| Formula | Space group | Theory | Remark | Magnetic moment [μB/formula unit] |
|---|---|---|---|---|
| NbSi23O48 | P1 | r2SCAN meta-GGA | the magnetic order is undecided | 1.00 |
| L12 triiron aluminide | - | DFT-LDA | - | 6.63 |
| TiC8 | P6/mmm | r2SCAN meta-GGA | - | 0.00 |
| CrPd12Ga3 | P4/mmm | r2SCAN meta-GGA | - | 0.00 |
| KCu6O8 | I4/mmm | r2SCAN meta-GGA | - | 0.00 |
| Ga2V2O7 | Fd-3m | r2SCAN meta-GGA | - | 0.01 |
| Sr2CaRuO6 | Fm-3m | HSE06 hybrid DFT | not the ground state | 2.0 |
| HfTi2RuO8 | Pm | DFT (PBEsol) | - | 0.50 |